[HSE06] BCa₃N₃ [P6₃/m]: theoretical least direct gap = 2.31 eV, density = 2.91 g/cm³, energy above competing phases = 64 meV/atom